1. ordered LiTa0.25Nb0.75O3 (space group R3, No. 146), neutral vacancy on the lithium sublattice (V(Li)), Wyckoff position 3a at (0, 0, 0.25), Li-rich limit: r2SCAN formation energy of the unrelaxed defect 5.94 eV
2. Heusler Ni2TiGa (space group Fm-3m), neutral Ni vacancy, Ni-rich: r2SCAN formation energy of the unrelaxed defect 0.95 eV, change in total magnetization 0.0 μ_B
3. BaCuTeF (space group P4/nmm, No. 129), neutral vacancy on the copper sublattice (V(Cu)), μ_Cu at the Cu-rich limit: r2SCAN formation energy of the unrelaxed defect -0.02 eV
4. CsCu2Br3 (space group Cmcm, No. 63), neutral vacancy on the bromine sublattice (V(Br)), Wyckoff position 4c at (0, 0.63, 0.25), Br-rich limit: r2SCAN+rVV10 formation energy of the unrelaxed defect 3.14 eV, change in total magnetization 1 μ_B